compound; space group; functional; result
tungsten(IV) oxide (WO2); I4_1/a; PBEsol; "cell volume V (Z = 32) 1058 Å³; volume per atom 11.02 Å³"
BaAu3B2; P6/mmm; PBEsol; "cell volume V 97.79 Å³; number of atoms in the cell 6"